Formula, Symmetry, Method, Result
C26H36MnN2O14, #2, r²SCAN+rVV10, nearest neighbours (H–O) 0.97 Å; nearest neighbours (H–C) 1.08 Å; nearest neighbours (C–O) 1.26 Å; nearest neighbours (N–C) 1.34 Å; nearest neighbours (C–C) 1.38 Å; nearest neighbours (Mn–O) 2.14 Å
AgRuO4, #88, r²SCAN, nearest neighbours (Ru–O) 1.74 Å; nearest neighbours (Ag–O) 2.42 Å
Ba2Pt4Ge3As, #115, r²SCAN, nearest neighbours (Pt–As) 2.57 Å; nearest neighbours (Pt–Ge) 2.57 Å; nearest neighbours (Ba–Ge) 3.36 Å
Ca3C3Cl2, #63, r²SCAN, nearest neighbours (C–C) 1.33 Å; nearest neighbours (Ca–C) 2.48 Å; nearest neighbours (Ca–Cl) 2.76 Å
TiNbMo, #42, r²SCAN, nearest neighbours (Ti–Mo) 2.65 Å; nearest neighbours (Nb–Mo) 2.69 Å
Na2HgGe2S6, #9, r²SCAN, nearest neighbours (Ge–S) 2.16 Å; nearest neighbours (Hg–S) 2.55 Å; nearest neighbours (Na–S) 2.82 Å
Pa2SI8, #12, r²SCAN+rVV10, nearest neighbours (Pa–S) 2.54 Å; nearest neighbours (Pa–I) 2.87 Å
Ta6CoAl2, P-62m, r²SCAN, nearest neighbours (Ta–Co) 2.46 Å; nearest neighbours (Ta–Al) 2.75 Å
Ca3GaAs3, Pnma, r²SCAN, nearest neighbours (Ga–As) 2.51 Å; nearest neighbours (Ca–As) 2.90 Å
VMn4Zn10, #12, r²SCAN, nearest neighbours (Zn–Zn) 2.43 Å; nearest neighbours (V–Mn) 2.69 Å; nearest neighbours (Mn–Mn) 2.73 Å
Na2RhF6, #136, r²SCAN, nearest neighbours (Rh–F) 1.90 Å; nearest neighbours (Na–F) 2.23 Å
Mn2Rh3In, #65, r²SCAN, nearest neighbours (Mn–Rh) 2.63 Å; nearest neighbours (Rh–In) 2.68 Å